DFT results

a-Hf-Ta-Si-Nb-O (cation ratio Hf:Ta:Si:Nb = 37:30:27:6) by r2SCAN with HSE06's shift (remark: a learned potential made the glass) → calculated band gap energy by the Tauc method 4.743 eV, refractive index at a wavelength of 633 nm 1.944
a-Se-As-Sb (31 at.% As and 31 at.% Sb, balance Se) by r2SCAN with HSE06's shift (remark: a learned potential made the glass; this method failed a lab check: Tauc gap, between like materials) → calculated band gap energy by the Tauc method 0.845 eV